Calculated properties

Crystal	Method	Remark	Dissociative adsorption barrier of gas-phase CH₄ (RPBE) [eV]	ETS for CH₄ dissociation in RPBE [eV]
(1 0 0)-oriented B1 ZrN surface	RPBE	on (100), C next to Zr, H to N and Zr	1.53	1.53